First-principles data

formula & symmetry & functional & unit cell volume [Å³] & number of atoms in the cell \\
\hline
BiAuCa & P6₃/mmc, hexagonal & LDA & 152.1 & 6 \\